Simulation summary

Task: estimate the r²SCAN+U result for Li2Be2MnAl2O7 (space group P3m1).
Answer: calculated VBM–CBM gap 2.53 eV

Q: What does r²SCAN give for Ca3Au8Sn (space group R3m)?
A: The C11 is 129 GPa, the C12 is 81.8 GPa, the C13 is 66.5 GPa, the C33 is 132 GPa, the C44 is 14.6 GPa and the C14 is -1.9 GPa.

Task: estimate the r²SCAN+rVV10 result for BaCuNpSe4 (space group P21/m).
Answer: occupied Np 5f band center relative to the Fermi level -1.17 eV, number of 4p electrons per selenium atom in filled states 4.7 and occupied Se 4p band center relative to the Fermi level -2.84 eV

Q: What does r²SCAN give for CoGe2 (space group Cmce)?
A: The ΔEf is -0.01 eV per atom.

Q: What does HSE give for Ag3Al2Si3BO12 (space group P21)?
A: The net magnetic moment μ is 0.00 Bohr magnetons per atom.

Task: estimate the r²SCAN+rVV10 result for C10H11N3O3 (space group P-1).
Answer: first-neighbor distance r(C–H) 1.08 Å, first-neighbor distance r(O–N) 1.23 Å, first-neighbor distance r(C–N) 1.32 Å and first-neighbor distance r(C–O) 1.41 Å

Task: estimate the r²SCAN with spin–orbit coupling result for hole carriers in aluminum antimonide (space group P42/mnm) (remark: The undoped crystal's own electrons and holes change the coefficient by 10 μV/K or more up to 10¹⁸ per cm³ at 900 K, and the second set's often at heavier doping and lower temperature too. Those values hang on the gap, and on giving electrons and holes the same relaxation time. r2SCAN usually makes a gap too narrow. HSE06 gives these bands a gap of 1.12 eV).
Answer: max. power factor/τ (T = 300 K) 4.3 ×10¹⁰ W/(m K² s), max. power factor/τ (T = 600 K) 14 ×10¹⁰ W/(m K² s) and max. power factor/τ (T = 900 K) 30 ×10¹⁰ W/(m K² s)

Q: What does r²SCAN give for ScNi5Al7 (space group Imm2)?
A: The interband contribution to ε2 at 3 eV is 14 and the interband contribution to ε2 at 5 eV is 10.

Q: What does r²SCAN+rVV10 give for KTl2PaBr8 (space group P2/m)?
A: The conduction-band density-of-states effective mass is 26 mₑ, the effective density of states in the conduction band at 300 K is 3.3e+21 cm^-3, the energy difference between the first and second conduction bands is 0.20 eV, the effective mass (holes) is 2.6 mₑ, the density-of-states mass md* for holes is 2.6 mₑ and the effective valence band density of states (300 K) is 1e+20 cm^-3.

Task: estimate the r²SCAN result for Ti6Ge5 (space group Ibam).
Answer: modulus of elasticity in shear 93 GPa and Young's modulus (Y) 227 GPa

Task: estimate the r²SCAN result for Sc6BiP2S3 (space group C2/m).
Answer: bulk resistivity times mean free path along the axis where the product is largest 40.0 ×10⁻¹⁶ Ω m²

Task: estimate the GGA-PBEsol result for Al3BSb4 (space group R3m).
Answer: calculated VBM–CBM gap 0.00 eV

Q: What does r²SCAN give for Na4InPu3S8 (space group R-3m)?
A: The Fermi-level DOS including spin-orbit effects is 0.10 per eV per atom.

Task: estimate the r²SCAN+U result for Cs2LiCoO4 (space group Fddd).
Answer: energy above hull (E_hull) 85 meV per atom and crystal density 4.18 g cm⁻³

Q: What does HSE give for InThNS2 (space group P4/nmm)?
A: The calculated VBM–CBM gap is 1.19 eV.

Q: What does r²SCAN give for the (111) surface of Cr3B2 (space group P4/mbm)?
A: The specific surface energy is 3.24 J m-2.

Task: estimate the r²SCAN with spin–orbit coupling result for Fe14NiRh (space group Cmmm).
Answer: μ₀M_spin 2.42 T

Q: What does r²SCAN give for Ca2SiO4 (space group P21/c)?
A: The conduction-band density-of-states effective mass is 0.49 mₑ, the effective density of states in the conduction band at 300 K is 8.7e+18 cm^-3, the energy difference between the first and second conduction bands is 1.02 eV, the effective mass (holes) is 13 mₑ, the density-of-states mass md* for holes is 20 mₑ and the effective valence band density of states (300 K) is 2.3e+21 cm^-3.

Q: What does r²SCAN give for the (10-12) surface plane of TmSiO (space group P63mc) (remark: may be polar)?
A: The specific surface energy is 1.33 J m-2.

Q: What does PET-MAD-S 1.6 (machine-learned potential) give for LaYPtPd (space group Amm2)?
A: The K0 is 72 GPa.

Q: What does HISS give for the (110) surface of Ba2LuWO6 (space group Fm-3m) (11.7 Å film)?
A: The calculated VBM–CBM gap is 0.00 eV.

Task: estimate the r²SCAN result for CaFe2I6 (space group C2/m) (remark: doubtful: it includes the strain energy of another functional's geometry).
Answer: ΔEf -0.97 eV per atom

Task: estimate the r²SCAN+U shifted to the HSE06 gap result for CoSb2O4 (space group P42/m).
Answer: absorption threshold for vertical transitions at α = 1 μm⁻¹ 3.31 eV, calculated E_onset − Eg 0.31 eV, absorption threshold for vertical transitions at α = 10 μm⁻¹ 4.06 eV, direct-transition absorption coefficient α(589 nm) 0.00 per μm and ideal solar cell efficiency for a 0.5 μm thick absorber with direct absorption only 1.9 %

Q: What does GGA-PBEsol give for ordered PbSbO2Br0.5Cl0.5 (space group Amm2)?
A: The frequency of the lowest Γ-point optical mode (negative values denote imaginary frequencies) is 59.72 1/cm, the orientationally averaged electronic relative permittivity εr,∞ is 6.193 and the mean long-wavelength refractive index is 2.489.

Task: estimate the r²SCAN with HSE06 band edges result for the Ni3Sn4/ZnO(000-1) metal-semiconductor junction (remark: this method failed its lab check).
Answer: Schottky barrier Φn 0.10 eV and Schottky barrier Φp 2.40 eV

Q: What does r²SCAN+rVV10 shifted to the HSE06 gap give for Cs2KSnBr6 (space group I4/m)?
A: The long-wavelength refractive index is 2.01, the optical dielectric constant is 4.03, the refractive index at 589 nm is 1.89, the long-wavelength Δn is 0.135, the birefringence at a wavelength of 589 nm is 0.041 and the absorption threshold for vertical transitions at α = 1 μm⁻¹ is 0.87 eV.

Task: estimate the r²SCAN result for La2AgGa4Al3 (space group P-4m2).
Answer: C11 119 GPa, C12 51.2 GPa, C13 54.3 GPa, C33 145 GPa, C44 48.3 GPa and C66 41.1 GPa

Q: What does PBE0 give for gallium tantalate (space group I41md)?
A: The ΔEf is -2.51 eV per atom.

Task: estimate the HSE result for Rb3Ag2UCl9 (space group C2/m).
Answer: largest magnitude of the magnetisation integrated over one U-centred atomic sphere 1.88 μ_B

Q: What does TASK give for LiBSe2 (space group P-4m2)?
A: The calculated Eg^dir − Eg (TASK) is 0.02 eV.

Q: What does mTASK give for Zr2WN3 (space group P-3m1)?
A: The mean density of states in a window of roughly ±0.2 eV centred on EF is 0.416 states/eV per atom.

Q: What does r²SCAN give for Ta5Mo4Co (space group P4/mmm)?
A: The EFG tensor eigenvalue Vzz for Co is -3.51 ×10²¹ V/m², the EFG asymmetry parameter η at the Co site is 0.00, the Co quadrupolar coupling magnitude is 35.6 MHz and the maximum cobalt nuclear quadrupole resonance (NQR) frequency is 7.63 MHz.